Calculated properties

[r2SCAN+rVV10] TlAs4O6I (P6/mmm): electric field gradient Vzz at O = 10.2 ×10²¹ V/m², EFG asymmetry parameter η at the O site = 0.84, modulus of the oxygen nuclear quadrupole coupling e²Qq/h = 6.31 MHz, highest NQR transition frequency for O = 1.71 MHz, electric field gradient Vzz at I = 3.80 ×10²¹ V/m², EFG asymmetry parameter η at the I site = 0.00
[r2SCAN meta-GGA] Sr2Pd6Bi (C2/m): electric field gradient Vzz at Sr = 1.53 ×10²¹ V/m², EFG asymmetry parameter η at the Sr site = 0.13, modulus of the strontium nuclear quadrupole coupling e²Qq/h = 11.3 MHz, highest NQR transition frequency for Sr = 1.87 MHz, electric field gradient Vzz at Bi = -17.8 ×10²¹ V/m², EFG asymmetry parameter η at the Bi site = 0.72
[r2SCAN meta-GGA] Au6K8O (R-3, No. 148): electric field gradient Vzz at O = 0.23 ×10²¹ V/m², EFG asymmetry parameter η at the O site = 0.00, modulus of the oxygen nuclear quadrupole coupling e²Qq/h = 0.144 MHz, highest NQR transition frequency for O = 0.043 MHz
[r2SCAN meta-GGA] Sr2SbO2Se2 (C2/m, No. 12): electric field gradient Vzz at Se = -22.3 ×10²¹ V/m², EFG asymmetry parameter η at the Se site = 0.23
[r2SCAN meta-GGA] Cu2GdCeO2Te2 (P4mm, No. 99): electric field gradient Vzz at Gd = 18.3 ×10²¹ V/m², EFG asymmetry parameter η at the Gd site = 0.07, modulus of the gadolinium nuclear quadrupole coupling e²Qq/h = 563 MHz, highest NQR transition frequency for Gd = 282 MHz, electric field gradient Vzz at Cu = -0.61 ×10²¹ V/m², EFG asymmetry parameter η at the Cu site = 0.50
[r2SCAN+U] Ruddlesden–Popper Sr3V2O7 (I4/mmm): electric field gradient Vzz at V = 6.31 ×10²¹ V/m², EFG asymmetry parameter η at the V site = 0.00, modulus of the vanadium nuclear quadrupole coupling e²Qq/h = 7.94 MHz, highest NQR transition frequency for V = 1.70 MHz
[r2SCAN+rVV10] C15H15F3O (P21, No. 4): electric field gradient Vzz at O = 16.4 ×10²¹ V/m², EFG asymmetry parameter η at the O site = 0.94, modulus of the oxygen nuclear quadrupole coupling e²Qq/h = 10.2 MHz, highest NQR transition frequency for O = 2.72 MHz
[r2SCAN+rVV10] MgCdSeS (P3m1): electric field gradient Vzz at Mg = 0.45 ×10²¹ V/m², EFG asymmetry parameter η at the Mg site = 0.00, modulus of the magnesium nuclear quadrupole coupling e²Qq/h = 2.15 MHz, highest NQR transition frequency for Mg = 0.645 MHz, electric field gradient Vzz at Cd = -1.16 ×10²¹ V/m², EFG asymmetry parameter η at the Cd site = 0.00
[r2SCAN+U] Sr2Fe2F10·H2O (Cmce, No. 64): electric field gradient Vzz at O = -12.9 ×10²¹ V/m², EFG asymmetry parameter η at the O site = 0.65, modulus of the oxygen nuclear quadrupole coupling e²Qq/h = 8.01 MHz, highest NQR transition frequency for O = 2.24 MHz, electric field gradient Vzz at H = 3.20 ×10²¹ V/m², EFG asymmetry parameter η at the H site = 0.13
[r2SCAN meta-GGA] GaCaLiF6 (P-31c, No. 163): electric field gradient Vzz at Li = -0.022 ×10²¹ V/m², EFG asymmetry parameter η at the Li site = 0.00, modulus of the lithium nuclear quadrupole coupling e²Qq/h = 0.022 MHz, highest NQR transition frequency for Li = 0.011 MHz, electric field gradient Vzz at Ca = -1.02 ×10²¹ V/m², EFG asymmetry parameter η at the Ca site = 0.00
[r2SCAN meta-GGA] Ag3Rh2Mg3 (P-62m, No. 189): electric field gradient Vzz at Mg = 1.77 ×10²¹ V/m², EFG asymmetry parameter η at the Mg site = 0.11, modulus of the magnesium nuclear quadrupole coupling e²Qq/h = 8.52 MHz, highest NQR transition frequency for Mg = 2.55 MHz, electric field gradient Vzz at Rh = -4.47 ×10²¹ V/m², EFG asymmetry parameter η at the Rh site = 0.00
[r2SCAN+rVV10] Sr(SeH)I (P63mc): electric field gradient Vzz at Sr = 5.36 ×10²¹ V/m², EFG asymmetry parameter η at the Sr site = 0.00, modulus of the strontium nuclear quadrupole coupling e²Qq/h = 39.5 MHz, highest NQR transition frequency for Sr = 6.58 MHz, electric field gradient Vzz at H = 1.81 ×10²¹ V/m², EFG asymmetry parameter η at the H site = 0.00